Simulation summary

Sr6Sb3P [R-3c, rhombohedral] by r2SCAN+rVV10 → volume of the unit cell (hexagonal axes) 2150 Å³, number of formula units Z 6
RbLiBeO2 [Pbcm, orthorhombic] by r2SCAN+rVV10 → volume of the unit cell (20 atoms) 285.4 Å³
rocksalt MgSe [Fm-3m, cubic] by r²SCAN → volume of the unit cell (8 atoms) 163.9 Å³
FePt2Ag [P4/mmm, tetragonal] by PBEsol → volume of the unit cell 58.22 Å³, number of formula units Z 1
BaCaS2 [P63/mmc] by HSE06 → volume of the unit cell 219.6 Å³, number of formula units Z 2
RbSbSeO6 [P312, trigonal] by r²SCAN → volume of the unit cell 142.1 Å³, number of formula units Z 1
wurtzite InP [P63mc, hexagonal] by r²SCAN → volume of the unit cell (4 atoms) 102.9 Å³
PbCl2 [Fm-3m, cubic] by r2SCAN+rVV10 → volume of the unit cell (Z = 4) 337.2 Å³
InGaBi2 [P3m1, trigonal] by PBE → volume of the unit cell 147.3 Å³, number of atoms in the cell 4, volume per atom 36.83 Å³
MoRu2Ni2 [I4mm, tetragonal] by HSE06 → volume of the unit cell (Z = 2) 125.5 Å³
InBi [P4/nmm, tetragonal] by LDA → volume of the unit cell 115.6 Å³, number of formula units Z 2
CaNi2Si2 [I4/mmm, tetragonal] by r²SCAN → volume of the unit cell (10 atoms) 151.4 Å³, volume per atom 15.14 Å³
RaAuOF [P4/nmm, tetragonal] by HSE06 → volume of the unit cell 147.5 Å³, number of formula units Z 2
Ag2In2SeSTe2 [P1, triclinic] by SevenNet-0 (machine-learned potential) → volume of the unit cell 248.3 Å³, number of formula units Z 1
CePdSb [P63mc] by r²SCAN → volume of the unit cell 147.5 Å³, number of formula units Z 2
YBeTaO5 [C2/c, monoclinic] by r2SCANh → volume of the unit cell 362.6 Å³, number of atoms in the cell 32
RbLiTa2O6 [R32, rhombohedral] by SevenNet-l3i5 (machine-learned potential) → volume of the unit cell (hexagonal axes) 384.5 Å³, number of atoms in the cell 30, volume per atom 12.82 Å³
In2AlP3 [I4/mmm, tetragonal] by r2SCAN-L → volume of the unit cell 232.0 Å³, number of atoms in the cell 12
Mg2SnGeO6 [R3, rhombohedral] by PBEsol → volume of the unit cell (hexagonal axes, 30 atoms) 311.2 Å³
Er4Rh7In6 [Im-3m, cubic] by PBE → volume of the unit cell (34 atoms) 672.2 Å³
Ag2TaAsO6 [P-1, triclinic] by PBEsol → volume of the unit cell (Z = 2) 287.3 Å³
Sc7GeS5 [Cmcm] by r²SCAN → volume of the unit cell (Z = 4) 964.6 Å³
Au2CuSn3 [P63/mcm, hexagonal] by PBEsol → volume of the unit cell (12 atoms) 253.4 Å³
Ti4AlN4 [I4/m, tetragonal] by r2SCAN+rVV10 → volume of the unit cell 183.9 Å³, number of formula units Z 2, volume per atom 10.21 Å³